When Tl3PaPu3Se8 (space group No. 166) is calculated with r2SCAN+rVV10, the total magnetic moment per formula unit is 0.00 μ_B.
When La2YNi3Sn3 (space group No. 12) is calculated with DFT-r2SCAN, the total magnetic moment per formula unit is 0.00 μ_B.
When Cu2B2O5 (space group No. 2) is calculated with r2SCAN+U+rVV10, the total magnetic moment per formula unit is 0.00 μ_B.
When cubic BaTiO3 (space group Pm-3m) is calculated with DFT-HSE06, the total magnetic moment per formula unit is 0.00 μ_B.
We ran DFT-r2SCAN on TiV3O8 (space group No. 25) (remark: another spin order may be lower) and found that its total magnetic moment per formula unit is 3.0 μ_B.
When Sr7Ag24BeF48 (space group Cm) is calculated with DFT-r2SCAN, the total magnetic moment per formula unit is 2.00 μ_B.
When Mn3InC (space group No. 221) is calculated with DFT-r2SCAN (remark: the magnetic order is undecided), the total magnetic moment per formula unit is 0.00 μ_B.
When ZrVCSi (space group No. 160) is calculated with r2SCAN+D3(BJ) (remark: another spin order may be lower), the total magnetic moment per formula unit is 0.76 μ_B.